Calculated properties

Within vdW-DF2, tetragonal CuMoTi (P4/nmm) is found to have a cell volume of 94.02 Å³, a number of formula units Z of 2 and a volume per atom of 15.67 Å³. Within DFT-r2SCAN, orthorhombic Fe2Mn2Pd3 (Imm2) (remark: doubtful: it relaxed to a cell whose proportions differ from the given one's by over 8%) is found to have a cell volume of 199.1 Å³, a number of formula units Z of 2 and a volume per atom of 14.22 Å³. Ru3Zn (Pmmm) was studied in rev-vdW-DF2, where its cell volume (4 atoms) equals 54.37 Å³ and its volume per atom equals 13.59 Å³. monoclinic Bi2CaIn4 (C2/m) was studied in DFT-r2SCAN, where its cell volume (14 atoms) equals 400.8 Å³ and its volume per atom equals 28.63 Å³. Within r²SCAN-L, tetragonal AlPt6Ti (P4/mmm) is found to have a cell volume of 121.6 Å³ and a number of formula units Z of 1. tetragonal LiNSr2Te (P4/mmm) was studied in r²SCAN-L, where its cell volume (5 atoms) equals 118.2 Å³. Within DFT-r2SCAN, monoclinic Ag5Ba6Te9 (Cm) is found to have a cell volume (40 atoms) of 1462 Å³ and a volume per atom of 36.54 Å³. Within DFT-PBEsol, trigonal CoNiRuSi6 (P3m1) is found to have a cell volume (9 atoms) of 121.1 Å³. AgCuHgSiS4 (I-4) was studied in DFT-r2SCAN, where its cell volume (16 atoms) equals 331.1 Å³. monoclinic Ba3Ga4Si2 (C2/m) was studied in DFT-r2SCAN, where its cell volume (Z = 2) equals 494.6 Å³. orthorhombic Al2Co2PbSi (Imma) was studied in DFT-HSE06, where its cell volume equals 370.8 Å³ and its number of formula units Z equals 4. SrBi2O6 (P-31m) was studied in WC, where its cell volume equals 148.6 Å³ and its number of atoms in the cell equals 9.